Calculated properties

Crystal; Symmetry; Case; Method; Remark; Result
K5CuAs2; P63/mmc; -; r2SCAN+rVV10 and r2SCAN; -; "Fröhlich α (electrons) 1.46; polaron binding energy for electrons 22 meV; polaron-renormalized electron effective mass 0.33 m0; effective LO phonon energy ħω_LO 15 meV"
Sr3Pd7Al2; R-3m; -; r²SCAN; -; B_0 91 GPa
Sr2MnSi2O7; P-421m; at 300 K; r2SCAN+U; -; "50% thermal conductivity accumulation frequency 48 cm^-1; 90% thermal conductivity accumulation frequency 188 cm^-1"
Ni(NH3)2Br2; C2/m; -; r2SCAN+U+rVV10; -; "Br 4p PDOS per atom integrated over occupied states 5.6; DOS-weighted average of E − E_VBM over occupied Br 4p states -1.47 eV"
Ca6Pd5In; Immm; -; r²SCAN; -; calculated bandgap 0.00 eV
SrNi4Ga6; P-6m2; -; r²SCAN; metallic, and in good metals electrons carry most of the heat; "Pugh ratio (K/G) 2.08; longitudinal speed of sound 4.99 km s⁻¹; speed of sound (transverse waves) 2.70 km s⁻¹; v_m 3.02 km s⁻¹; characteristic Debye temperature Θ 364 K; minimum phonon thermal conductivity 0.95 W/m·K"
3R-zirconium(II) chloride; -; valence-band holes; HSE06 + SOC; -; "absolute Seebeck coefficient S(T = 900 K) at doping level N = 1e+18 cm⁻³ 683 uV/K; absolute Seebeck coefficient S(T = 900 K) at doping level N = 1e+19 cm⁻³ 492 uV/K; absolute Seebeck coefficient S(T = 900 K) at doping level N = 1e+20 cm⁻³ 295 uV/K; absolute Seebeck coefficient S(T = 900 K) at doping level N = 1e+21 cm⁻³ 111 uV/K"
C11H11NO3S2; P-1; -; r2SCAN+rVV10; -; "energy above hull (E_hull) 328 meV per atom; cohesive energy 4.75 eV/atom; density 1.58 g/cm3"
RbDyO2; R-3m; Ba-on-Rb substitution, optimal growth conditions for forming the defect; r2SCAN with HSE06 band edges; further charges may be stable; formation energy E_f of the defect with charge +1 for a Fermi level at the top of the valence band -2.70 eV
Ta2MoGa; P4/mmm; -; r²SCAN; -; "shear modulus 92.6 GPa; modulus of elasticity 242 GPa; Poisson ratio (ν) 0.31; density 13.3 g/cm3; bulk modulus −V(∂P/∂V) 208 GPa; A^U 0.30"
Hf6In2Al; P-62m; -; r²SCAN; -; "interband imaginary permittivity ε″ at 3 eV 14; interband imaginary permittivity ε″ at 5 eV 8.0"
C2H5PO2; P1; external pressure of 4 GPa; PBEsol+D3(BJ)-ATM+SOC; -; volume 7.7 A^3/atom